Simulation summary

| formula | space group | functional | electronic specific heat coefficient γ calculated with r2SCAN [mJ/(mol K²)] |
|---|---|---|---|
| Zr3Ta2C5 | R-3m | r2SCAN with the coupling to phonons | 9.34 |
| Ta2NbC3 | Immm | r2SCAN with the coupling to phonons | 7.87 |